When the Va_B–C_N pair in zinc blende BN is calculated with HSE06 (remark: C_N–v_B(-3) may not be converged; C_N–v_B can rearrange into a lower defect), the pairing energy for (C_N-Va_B)³⁻ formed from C_N¹⁻ + Va_B²⁻ (positive means attraction) is -0.84 eV.
When TiWGe in P4/nmm is calculated with HSE06, the calculated E_gap is 0.0 eV.
We ran r²SCAN+U+rVV10 on Cs2WBr2Cl4 in I4/mmm, tetragonal and found that its n-type DOS effective mass is 3.8 m_0, its CB effective density of states at 300 K is 1.9e+20 per cm³, its splitting between the lowest CB and the next like-spin CB is 0.96 eV, its m_h is 6.3 m_0, its m_dh* is 7.4 m_0 and its effective density of states at the valence band edge at 300 K is 5.1e+20 per cm³.
We ran r²SCAN on Sc3AgGa12 in P4/mmm and found that its Sc 3d electron count per atom (filled states) is 2.1, its Sc 3d-band center vs. E_F (occupied states) is -2.32 eV, its Ag 4d electron count per atom (filled states) is 9.7, its Ag 4d-band center vs. E_F (occupied states) is -5.65 eV, its Ga 4s electron count per atom (filled states) is 1.1 and its Ga 4s-band center vs. E_F (occupied states) is -6.30 eV.
When Ba4RhSbO8 in Cmmm is calculated with HSE06 with spin–orbit coupling, the intrinsic S_aa(900 K) is -848 μV/K, the thermoelectric power of the undoped crystal parallel to the b axis at 900 K is 980 μV/K and the Seebeck coefficient S_c of the undoped material at 900 K is -913 μV/K.
We ran r²SCAN+rVV10 on TiS3 in P2_1/m, monoclinic (no spin) and found that its mass per unit volume is 3.22 g/cc and its atomisation energy per atom is 4.70 eV/atom. Experiment gives TiS3 (P21/m) a density of 3.22 g/cm³ (pycnometry).
When CuY2PSe2 in I-4m2, tetragonal is calculated with PBEsol (remark: without LO-TO splitting), the top zone-centre optical mode is 310 cm-1.
We ran r²SCAN on NaInSnF6 in P4_2nm, tetragonal and found that its n-type DOS effective mass is 4.0 m_0, its CB effective density of states at 300 K is 2e+20 per cm³, its energy separation to the next conduction band is 0.00 eV, its m_h is 3.0 m_0, its m_dh* is 13 m_0 and its effective density of states at the valence band edge at 300 K is 1.2e+21 per cm³.
When CsYAuTe3 in Cmcm, orthorhombic is calculated with r²SCAN+rVV10, the enthalpy of formation is -1.1 eV/atom.
We ran r²SCAN on gamma-BaP2O6 and found that its ΔE_hull is 0.0 meV atom⁻¹, its atomisation energy per atom is 5.61 eV/atom and its mass per unit volume is 3.88 g/cc. In experiments on BaP2O6 (amorphous), the density is 3.66 g/cm³ (melt-quenched glass).
When the point defect Va_Co⁰ (site 1 of 2) in Co2NiCu in I-4m2, tetragonal (32-atom cell) is calculated with PBEsol+DMFT, the largest paramagnetic-state d-shell local moment at long times is 1.349 Bohr magnetons and the largest equal-time local magnetic moment of any d shell is 1.762 Bohr magnetons.
When the (11-20) surface of VSe in P63/mmc (ending in Se over V, from the bulk band edges) is calculated with HSE06, the valence band maximum below the vacuum level is 5.6 eV.
When SiSe in Cmc21 is calculated with r²SCAN with spin–orbit coupling (remark: The undoped crystal's own electrons and holes change the coefficient by 10 μV/K or more up to 10¹⁸ per cm³ at 600 K and up to 10¹⁹ at 900 K, and the second set's often at heavier doping and lower temperature too. Those values, of which some even have their sign reversed, hang on the gap, and on giving electrons and holes the same relaxation time. r2SCAN usually makes a gap too narrow. HSE06 gives these bands a gap of 1.01 eV), the intrinsic a-axis conductivity normalised by the relaxation time τ at 300 K is 8.2e-06 ×10¹⁸ per Ω m s, the intrinsic a-axis conductivity normalised by the relaxation time τ at 600 K is 0.0096 ×10¹⁸ per Ω m s, the intrinsic a-axis conductivity normalised by the relaxation time τ at 900 K is 0.13 ×10¹⁸ per Ω m s, the undoped electrical conductivity over relaxation time along the b axis at 300 K is 6.3e-06 ×10¹⁸ per Ω m s, the undoped electrical conductivity over relaxation time along the b axis at 600 K is 0.0061 ×10¹⁸ per Ω m s and the undoped electrical conductivity over relaxation time along the b axis at 900 K is 0.073 ×10¹⁸ per Ω m s.
We ran r²SCAN on YAu2 in I4/mmm, tetragonal and found that its ρ (I ∥ a) at 300 K is 12 uOhm cm and its resistivity parallel to c at 300 K is 9.1 uOhm cm.
We ran r²SCAN on CeSbO4Cl in C2/m and found that its distance between the nearest antimony and oxygen atoms is 1.88 Å, its distance between the nearest cerium and oxygen atoms is 2.13 Å and its distance between the nearest cerium and chlorine atoms is 2.79 Å.
When Co2HfSi in Fm-3m is calculated with r²SCAN, the Fermi-level DOS including spin-orbit effects is 0.17 per eV per atom and the binding energy per atom relative to free atoms (SOC included) is 5.56 eV/atom.
We ran r²SCAN with HSE06 band edges on O on P's site in Zn2Ge2AsP3 in C2 (site 2b at 0 0.76 0.5) and found that its full width at half maximum of the emission band at 300 K for hole capture at charge 0 is 0.28 eV.
When BaMgAgAs2 in I-4m2, tetragonal is calculated with r²SCAN, the average interband contribution to Im(ε) in the 800–2500 nm range is 8.7.
We ran HSE06 on BaMoO4 in Cmcm, orthorhombic and found that its calculated E_gap is 5.5 eV. In experiments on BaMoO4 (scheelite, I41/a), the optical gap is 4.5 eV (powder, ball-milled 5 h at 500 rpm, crystallite size 24 nm, UV-Vis absorption).
We ran r²SCAN on TmWO4Br in P-1, triclinic and found that its distance between the nearest tungsten and oxygen atoms is 1.76 Å, its distance between the nearest thulium and oxygen atoms is 2.19 Å and its distance between the nearest thulium and bromine atoms is 2.86 Å.
We ran r²SCAN+rVV10 with HSE06 band edges on InAs(110) with a Cu3TaTe4(110) overlayer and found that its E_v(film) - E_v(substrate) is 0.23 eV and its E_c(film) - E_c(substrate) is 1.57 eV.
When the (010) surface of Au3Sn2 in Fdd2 (3.5 Å film) is calculated with r²SCAN, the DOS near E_F (about ±0.2 eV) is 0.484 states/eV per atom.
We ran r²SCAN on V12Al3Sn in Pmmm, orthorhombic and found that its log-log slope of magnetic moment versus volume is 8.43.
When Ti2VC in P6_3/mmc, hexagonal is calculated with r²SCAN, the V/N is 13 A^3/atom.